{"compound": "ZnPt₅Rh₄", "space_group": "P4/mmm", "method": "r2SCAN", "reflectivity for light of wavelength 450 nm [%]": 71, "reflectivity for light of wavelength 550 nm [%]": 75, "reflectivity for light of wavelength 633 nm [%]": 76, "reflectivity for light of wavelength 650 nm [%]": 77}
{"compound": "AlNbTa₂", "space_group": "P4/mmm", "method": "r2SCAN", "perceptual lightness L*": 81, "CIELAB a*": -1, "CIE b*": 0.00, "CIELAB chroma": 1}
{"compound": "cesium hexafluorohafnate (Cs₂HfF₆)", "space_group": "P3̄m1", "method": "PET-OMat, harmonic, on a structure that the potential relaxed and DFT didn't", "remark": "without LO-TO splitting", "highest optical phonon frequency at Γ [cm⁻¹]": 562}
{"compound": "wurtzite aluminum nitride", "system": "Auᵢ migration, q=+1", "method": "r2SCAN", "remark": "this method missed its lab check", "hopping barrier within the (0 0 1) plane [eV]": 1.15}